r²SCAN gives LaAlNpO6 [P-31c] a formation enthalpy of -3.3 eV per atom.

rev-vdW-DF2 gives Cs3Ag2AuCl6 [C2/m] a formation enthalpy of -1.2 eV per atom.

r²SCAN predicts that SrAg2Se2 [P-3m1] has a formation enthalpy of -1.0 eV per atom.

r²SCAN predicts that LiSr4Tl3 [R-3m] has a formation enthalpy of -0.4 eV per atom.

r²SCAN predicts that Ca2TiO4 [I4/mmm] has a formation enthalpy of -3.3 eV per atom.

r²SCAN predicts that CeNi4Cd [F-43m] has a formation enthalpy of -0.3 eV per atom.

r²SCAN predicts that Sr2MgZn2 [P4/mbm] has a formation enthalpy of -0.1 eV per atom.

r2SCAN+rVV10 predicts that Tl3Y2ScTe6 [C2/m] has a formation enthalpy of -1.2 eV per atom.

MACE-MPA-0 (machine-learned potential) predicts that Hg3AsCl2Br [Pm] has a formation enthalpy of -0.5 eV per atom.

r2SCAN+rVV10 gives NaSn(HPO4)F [Pnma] a formation enthalpy of -2.2 eV per atom.

r²SCAN gives ZnGa2Ge2O8 [Cmce] a formation enthalpy of -1.9 eV per atom.

PBEsol gives chalcopyrite CuAlTe2 a formation enthalpy of -0.3 eV per atom.

r²SCAN predicts that TaNbVW [F-43m] has a formation enthalpy of 0.0 eV per atom.

MACE-MPA-0 (machine-learned potential) predicts that Li2SnO3 [Cmc21] has a formation enthalpy of -1.9 eV per atom.

r²SCAN gives Cu2ScAlO4 [R-3m] ((1+1) SL) a formation enthalpy of -2.4 eV per atom.

r2SCAN+rVV10 gives Ba2AgAu3Bi4 [P-4m2] a formation enthalpy of -0.5 eV per atom.

r2SCAN+rVV10 predicts that Hf4MoGa [P4/mcc] (remark: doubtful: it includes the strain energy of another functional's geometry) has a formation enthalpy of -0.2 eV per atom.

HSE06 gives Mg2Ge3O8 [P4332] a formation enthalpy of -2.1 eV per atom.

SevenNet-0 (machine-learned potential) gives Ba2AlSi [Amm2] a formation enthalpy of -0.4 eV per atom.

LDA gives HfPbGe2O8 [Cmm2] (remark: doubtful: it includes the strain energy of another functional's geometry) a formation enthalpy of -2.2 eV per atom.

r²SCAN gives Na3Cd2HfO6 [C2/m] a formation enthalpy of -2.0 eV per atom.

r2SCAN+rVV10 predicts that Y2SeBr2 [R-3m] has a formation enthalpy of -2.0 eV per atom.

r²SCAN predicts that Rh5Ir6Cu [Immm] has a formation enthalpy of 0.0 eV per atom.

HSE06 predicts that Ta2W5 [R-3m] has a formation enthalpy of -0.1 eV per atom.